First-principles data

## CaAgSi2 (space group Cmcm)
r2SCAN results
total spin moment: 0.00 μB per formula unit

## K2SO3 (space group P-3m1)
r2SCAN results
total spin moment: 0.00 μB per formula unit